First-principles data

Task: estimate the r²SCAN+rVV10 with HSE06 band edges result for I_Se in ε-GaSe (Wyckoff site 2g, x = 0, y = 0, z = 0.35).
Answer: zero-phonon line for hole capture in charge state 0 1.27 eV, Franck–Condon relaxation energy on hole trapping by the 0 charge state 0.71 eV, mean phonon energy ħω for hole capture at q = 0 15 meV, Huang–Rhys factor S (lower bound, hole capture, q = 0) 47.5, classical barrier height Eb for nonradiative h⁺ capture at q = 0 0.11 eV and Eem (radiative h⁺ capture, initial charge 0) 0.56 eV

Task: estimate the r²SCAN with HSE06 band edges result for As on Nb's site in ferroelectric LiNbO3 [R3c].
Answer: zero-phonon line for hole capture in charge state -2 3.39 eV, Franck–Condon relaxation energy on hole trapping by the -2 charge state 0.92 eV, mean phonon energy ħω for hole capture at q = -2 79 meV, Huang–Rhys factor S (lower bound, hole capture, q = -2) 11.7, classical barrier height Eb for nonradiative h⁺ capture at q = -2 1.67 eV and Eem (radiative h⁺ capture, initial charge -2) 2.47 eV

Task: estimate the r²SCAN with HSE06 band edges result for Dy on Zn's site in Zn2Ti3O8 [P4332] (remark: further charges may be stable).
Answer: zero-phonon line for hole capture in charge state 0 4.20 eV, Franck–Condon relaxation energy on hole trapping by the 0 charge state 0.78 eV, mean phonon energy ħω for hole capture at q = 0 77 meV, Huang–Rhys factor S (lower bound, hole capture, q = 0) 10.1, classical barrier height Eb for nonradiative h⁺ capture at q = 0 3.76 eV and Eem (radiative h⁺ capture, initial charge 0) 3.42 eV

Q: What does r²SCAN with HSE06 band edges give for Ir_In in ZnInGaO4 [R3m]?
A: The zero-phonon line for hole capture in charge state 0 is 1.94 eV, the Franck–Condon relaxation energy on hole trapping by the 0 charge state is 0.69 eV, the mean phonon energy ħω for hole capture at q = 0 is 61 meV, the Huang–Rhys factor S (lower bound, hole capture, q = 0) is 11.2, the classical barrier height Eb for nonradiative h⁺ capture at q = 0 is 0.57 eV and the Eem (radiative h⁺ capture, initial charge 0) is 1.25 eV.

Task: estimate the r²SCAN with HSE06 band edges result for N_O in NaBaP3O9 [P212121] (4a site at (0.08, 0.4, 0.78)).
Answer: ZPL of the conduction-band-to-defect transition (initial charge state 0) 4.95 eV, lattice relaxation energy for electron capture by the 0 charge state 1.55 eV, mean phonon energy of the q → q − 1 electron-capture transition with q = 0 86 meV, peak emission energy Eem for electron capture at charge 0 (if radiative) 3.40 eV and 300 K emission peak width (FWHM) for capture of a CBM electron by the 0 charge state 0.89 eV

Task: estimate the r²SCAN with HSE06 band edges result for S on N's site in Si2(CN2)N2 [Aea2] (site 8b at 0.03 0.09 0.06).
Answer: ZPL of the conduction-band-to-defect transition (initial charge state +1) 3.15 eV, lattice relaxation energy for electron capture by the +1 charge state 1.41 eV, mean phonon energy of the q → q − 1 electron-capture transition with q = +1 102 meV, lower bound on the HR factor for electron capture at charge +1 13.9, classical nonradiative multiphonon (NMP) barrier for electron capture in charge state +1 0.54 eV and peak emission energy Eem for electron capture at charge +1 (if radiative) 1.74 eV

Task: estimate the r²SCAN+rVV10 with HSE06 band edges result for Se on Hg's site in HgZn3Se4 [Pmn21] (remark: further charges may be stable).
Answer: zero-phonon line for hole capture in charge state -2 1.36 eV, Franck–Condon relaxation energy on hole trapping by the -2 charge state 0.47 eV, mean phonon energy ħω for hole capture at q = -2 15 meV, Huang–Rhys factor S (lower bound, hole capture, q = -2) 32.4, classical barrier height Eb for nonradiative h⁺ capture at q = -2 0.41 eV and Eem (radiative h⁺ capture, initial charge -2) 0.88 eV

Task: estimate the r²SCAN with HSE06 band edges result for O_i in alpha-Li3BO3 (remark: further charges may be stable).
Answer: ZPL of the conduction-band-to-defect transition (initial charge state 0) 4.02 eV and lattice relaxation energy for electron capture by the 0 charge state 4.66 eV

Q: What does r²SCAN+rVV10 with HSE06 band edges give for Sn_In in InAl2As3 [Cc]?
A: The zero-phonon line for hole capture in charge state 0 is 1.72 eV, the Franck–Condon relaxation energy on hole trapping by the 0 charge state is 0.20 eV, the mean phonon energy ħω for hole capture at q = 0 is 26 meV, the Huang–Rhys factor S (lower bound, hole capture, q = 0) is 7.4, the classical barrier height Eb for nonradiative h⁺ capture at q = 0 is 2.97 eV and the Eem (radiative h⁺ capture, initial charge 0) is 1.53 eV.

Task: estimate the r²SCAN with HSE06 band edges result for V_Mg in clinoenstatite (MgSiO3) (atomic position 4e: 0.24, 0.01, 0.46).
Answer: ZPL of the conduction-band-to-defect transition (initial charge state -1) 3.85 eV, lattice relaxation energy for electron capture by the -1 charge state 1.42 eV, mean phonon energy of the q → q − 1 electron-capture transition with q = -1 86 meV, lower bound on the HR factor for electron capture at charge -1 16.4, classical nonradiative multiphonon (NMP) barrier for electron capture in charge state -1 1.04 eV and peak emission energy Eem for electron capture at charge -1 (if radiative) 2.43 eV

Task: estimate the r²SCAN with HSE06 band edges result for Si_Al in spinel ZnAl2S4.
Answer: zero-phonon line for hole capture in charge state 0 2.60 eV, Franck–Condon relaxation energy on hole trapping by the 0 charge state 0.38 eV, mean phonon energy ħω for hole capture at q = 0 40 meV, Huang–Rhys factor S (lower bound, hole capture, q = 0) 9.5, classical barrier height Eb for nonradiative h⁺ capture at q = 0 3.22 eV and Eem (radiative h⁺ capture, initial charge 0) 2.22 eV

Q: What does r²SCAN with HSE06 band edges give for Al on Si's site in Ba2Si3O8 [P21/c] (site 4e at 0.47 0.68 0.31)?
A: The ZPL of the conduction-band-to-defect transition (initial charge state 0) is 5.05 eV, the lattice relaxation energy for electron capture by the 0 charge state is 1.28 eV, the mean phonon energy of the q → q − 1 electron-capture transition with q = 0 is 63 meV, the lower bound on the HR factor for electron capture at charge 0 is 20.2, the classical nonradiative multiphonon (NMP) barrier for electron capture in charge state 0 is 2.79 eV and the peak emission energy Eem for electron capture at charge 0 (if radiative) is 3.77 eV.

Q: What does r²SCAN with HSE06 band edges give for V_O in SrTeO4 [Pbcn] (8d: 0.21, 0.33, 0.13) (remark: further charges may be stable)?
A: The ZPL of the conduction-band-to-defect transition (initial charge state +1) is 2.62 eV, the lattice relaxation energy for electron capture by the +1 charge state is 1.37 eV, the mean phonon energy of the q → q − 1 electron-capture transition with q = +1 is 55 meV, the lower bound on the HR factor for electron capture at charge +1 is 24.8, the classical nonradiative multiphonon (NMP) barrier for electron capture in charge state +1 is 0.29 eV and the peak emission energy Eem for electron capture at charge +1 (if radiative) is 1.25 eV.

Task: estimate the r²SCAN with HSE06 band edges result for a native vanadium interstitial in LaVO4 [P21/c].
Answer: zero-phonon line for hole capture in charge state +2 2.58 eV, Franck–Condon relaxation energy on hole trapping by the +2 charge state 0.93 eV, mean phonon energy ħω for hole capture at q = +2 60 meV, Huang–Rhys factor S (lower bound, hole capture, q = +2) 15.6 and Eem (radiative h⁺ capture, initial charge +2) 1.65 eV

Q: What does r²SCAN with HSE06 band edges give for Zr on La's site in LaCuOS [P4/nmm]?
A: The zero-phonon line for hole capture in charge state 0 is 1.60 eV, the Franck–Condon relaxation energy on hole trapping by the 0 charge state is 0.43 eV, the mean phonon energy ħω for hole capture at q = 0 is 30 meV, the Huang–Rhys factor S (lower bound, hole capture, q = 0) is 14.2, the classical barrier height Eb for nonradiative h⁺ capture at q = 0 is 0.81 eV and the Eem (radiative h⁺ capture, initial charge 0) is 1.18 eV.

Task: estimate the r²SCAN with HSE06 band edges result for N_S in kesterite Ag2ZnGeS4 [I-4].
Answer: ZPL of the conduction-band-to-defect transition (initial charge state 0) 1.40 eV, lattice relaxation energy for electron capture by the 0 charge state 0.18 eV, mean phonon energy of the q → q − 1 electron-capture transition with q = 0 42 meV, lower bound on the HR factor for electron capture at charge 0 4.4, classical nonradiative multiphonon (NMP) barrier for electron capture in charge state 0 2.04 eV and peak emission energy Eem for electron capture at charge 0 (if radiative) 1.22 eV

Task: estimate the r²SCAN+rVV10 with HSE06 band edges result for interstitial N in Sr3BiN [Pm-3m].
Answer: zero-phonon line for hole capture in charge state 0 0.51 eV, Franck–Condon relaxation energy on hole trapping by the 0 charge state 0.44 eV, mean phonon energy ħω for hole capture at q = 0 99 meV and classical barrier height Eb for nonradiative h⁺ capture at q = 0 0.00 eV

Q: What does r²SCAN with HSE06 band edges give for Cr on Ta's site in Ta3N5 [Cmcm] (site 8f at 0 0.13 0.56)?
A: The ZPL of the conduction-band-to-defect transition (initial charge state 0) is 1.24 eV, the lattice relaxation energy for electron capture by the 0 charge state is 0.81 eV, the mean phonon energy of the q → q − 1 electron-capture transition with q = 0 is 68 meV and the classical nonradiative multiphonon (NMP) barrier for electron capture in charge state 0 is 0.06 eV.

Task: estimate the r²SCAN with HSE06 band edges result for vanadium on the tantalum site in Ta2O3(TeO3)2 [P21/c] (atomic position 4e: 0.37, 0.0, 0.6).
Answer: zero-phonon line for hole capture in charge state -1 2.81 eV, Franck–Condon relaxation energy on hole trapping by the -1 charge state 0.81 eV, mean phonon energy ħω for hole capture at q = -1 89 meV, Huang–Rhys factor S (lower bound, hole capture, q = -1) 9.1, classical barrier height Eb for nonradiative h⁺ capture at q = -1 1.23 eV and Eem (radiative h⁺ capture, initial charge -1) 2.00 eV

Q: What does r²SCAN with HSE06 band edges give for Sr_Ga in SrGa2O4 [P21] (2a site at (0.27, 0.34, 0.2)) (remark: further charges may be stable)?
A: The ZPL of the conduction-band-to-defect transition (initial charge state 0) is 2.73 eV, the lattice relaxation energy for electron capture by the 0 charge state is 1.25 eV, the mean phonon energy of the q → q − 1 electron-capture transition with q = 0 is 48 meV, the lower bound on the HR factor for electron capture at charge 0 is 25.8, the classical nonradiative multiphonon (NMP) barrier for electron capture in charge state 0 is 0.44 eV and the peak emission energy Eem for electron capture at charge 0 (if radiative) is 1.48 eV.

Q: What does r²SCAN with HSE06 band edges give for Sm_Na in Na2UF8 [I4/mmm] (remark: further charges may be stable)?
A: The zero-phonon line for hole capture in charge state +1 is 2.96 eV, the Franck–Condon relaxation energy on hole trapping by the +1 charge state is 0.55 eV, the mean phonon energy ħω for hole capture at q = +1 is 66 meV, the Huang–Rhys factor S (lower bound, hole capture, q = +1) is 8.2, the classical barrier height Eb for nonradiative h⁺ capture at q = +1 is 2.67 eV and the Eem (radiative h⁺ capture, initial charge +1) is 2.42 eV.

Q: What does r²SCAN+rVV10 with HSE06 band edges give for Sn on S's site in 2H-SnS2 [P-3m1] (remark: further charges may be stable)?
A: The zero-phonon line for hole capture in charge state +2 is 1.43 eV, the Franck–Condon relaxation energy on hole trapping by the +2 charge state is 0.53 eV, the mean phonon energy ħω for hole capture at q = +2 is 24 meV, the Huang–Rhys factor S (lower bound, hole capture, q = +2) is 22.1, the classical barrier height Eb for nonradiative h⁺ capture at q = +2 is 0.38 eV and the Eem (radiative h⁺ capture, initial charge +2) is 0.89 eV.

Q: What does r²SCAN with HSE06 band edges give for F_O in Ca2LaNbO6 [Pc] (2a site at (0.97, 0.47, 0.81)) (remark: further charges may be stable)?
A: The zero-phonon line for hole capture in charge state 0 is 4.22 eV, the Franck–Condon relaxation energy on hole trapping by the 0 charge state is 1.04 eV, the mean phonon energy ħω for hole capture at q = 0 is 73 meV, the Huang–Rhys factor S (lower bound, hole capture, q = 0) is 14.4, the classical barrier height Eb for nonradiative h⁺ capture at q = 0 is 2.41 eV and the Eem (radiative h⁺ capture, initial charge 0) is 3.17 eV.

Task: estimate the r²SCAN+rVV10 with HSE06 band edges result for F_i in Nb2OF8 [P2/c].
Answer: ZPL of the conduction-band-to-defect transition (initial charge state 0) 3.87 eV, lattice relaxation energy for electron capture by the 0 charge state 2.42 eV, mean phonon energy of the q → q − 1 electron-capture transition with q = 0 47 meV, classical nonradiative multiphonon (NMP) barrier for electron capture in charge state 0 0.22 eV, peak emission energy Eem for electron capture at charge 0 (if radiative) 1.45 eV and 300 K emission peak width (FWHM) for capture of a CBM electron by the 0 charge state 0.93 eV

Task: estimate the r²SCAN with HSE06 band edges result for Si_Mg in wurtzite-stannite Cu2MgSiS4 (remark: further charges may be stable).
Answer: ZPL of the conduction-band-to-defect transition (initial charge state +1) 1.99 eV, lattice relaxation energy for electron capture by the +1 charge state 0.56 eV, mean phonon energy of the q → q − 1 electron-capture transition with q = +1 35 meV, lower bound on the HR factor for electron capture at charge +1 16.0, classical nonradiative multiphonon (NMP) barrier for electron capture in charge state +1 0.90 eV and peak emission energy Eem for electron capture at charge +1 (if radiative) 1.43 eV

Task: estimate the r²SCAN with HSE06 band edges result for N_O in CaGeSiO5 [C2/c] (8f site, fractional coordinates 0.19, 0.43, 0.91) (remark: further charges may be stable).
Answer: ZPL of the conduction-band-to-defect transition (initial charge state 0) 3.34 eV, lattice relaxation energy for electron capture by the 0 charge state 1.48 eV, mean phonon energy of the q → q − 1 electron-capture transition with q = 0 70 meV, lower bound on the HR factor for electron capture at charge 0 21.2, classical nonradiative multiphonon (NMP) barrier for electron capture in charge state 0 0.59 eV and peak emission energy Eem for electron capture at charge 0 (if radiative) 1.86 eV

Task: estimate the r²SCAN with HSE06 band edges result for O vacancy in beta-Sr2SiO4 [P21/c] (site 4e at 0.15 0.68 0.64) (remark: further charges may be stable).
Answer: zero-phonon line for hole capture in charge state 0 3.17 eV, Franck–Condon relaxation energy on hole trapping by the 0 charge state 1.34 eV, mean phonon energy ħω for hole capture at q = 0 66 meV, Huang–Rhys factor S (lower bound, hole capture, q = 0) 20.3, classical barrier height Eb for nonradiative h⁺ capture at q = 0 0.63 eV and Eem (radiative h⁺ capture, initial charge 0) 1.84 eV

Q: What does HSE06 give for V_F in orthorhombic YF3 [Pnma] (8d: 0.17, 0.56, 0.88) (remark: further charges may be stable)?
A: The zero-phonon line for hole capture in charge state 0 is 7.44 eV, the Franck–Condon relaxation energy on hole trapping by the 0 charge state is 1.73 eV, the mean phonon energy ħω for hole capture at q = 0 is 43 meV, the Huang–Rhys factor S (lower bound, hole capture, q = 0) is 40.8, the classical barrier height Eb for nonradiative h⁺ capture at q = 0 is 4.70 eV and the Eem (radiative h⁺ capture, initial charge 0) is 5.71 eV.

Q: What does r²SCAN+rVV10 with HSE06 band edges give for Mg_In in In2Se3 [Imm2] (remark: further charges may be stable)?
A: The ZPL of the conduction-band-to-defect transition (initial charge state 0) is 0.61 eV, the lattice relaxation energy for electron capture by the 0 charge state is 0.47 eV, the mean phonon energy of the q → q − 1 electron-capture transition with q = 0 is 17 meV, the lower bound on the HR factor for electron capture at charge 0 is 27.5 and the classical nonradiative multiphonon (NMP) barrier for electron capture in charge state 0 is 0.01 eV.

Q: What does r²SCAN with HSE06 band edges give for O_i in Ca5Ge3O11 [P-1]?
A: The zero-phonon line for hole capture in charge state -2 is 2.72 eV, the Franck–Condon relaxation energy on hole trapping by the -2 charge state is 1.50 eV, the Eem (radiative h⁺ capture, initial charge -2) is 1.23 eV and the spectral width of the emission at T = 300 K (h⁺ capture, initial q = -2) is 0.70 eV.

Q: What does r²SCAN with HSE06 band edges give for Sn_Bi in Bi2Al4O9 [Pbam]?
A: The zero-phonon line for hole capture in charge state -1 is 2.16 eV, the Franck–Condon relaxation energy on hole trapping by the -1 charge state is 0.87 eV, the mean phonon energy ħω for hole capture at q = -1 is 53 meV, the Huang–Rhys factor S (lower bound, hole capture, q = -1) is 16.3, the classical barrier height Eb for nonradiative h⁺ capture at q = -1 is 0.47 eV and the Eem (radiative h⁺ capture, initial charge -1) is 1.28 eV.

Task: estimate the r²SCAN with HSE06 band edges result for Au_Ga in monoclinic Ga2O3 (site multiplicity 4, Wyckoff letter i, coordinates 0.34, 0, 0.19).
Answer: zero-phonon line for hole capture in charge state 0 2.26 eV, Franck–Condon relaxation energy on hole trapping by the 0 charge state 0.98 eV, mean phonon energy ħω for hole capture at q = 0 46 meV, Huang–Rhys factor S (lower bound, hole capture, q = 0) 21.5, classical barrier height Eb for nonradiative h⁺ capture at q = 0 0.42 eV and Eem (radiative h⁺ capture, initial charge 0) 1.28 eV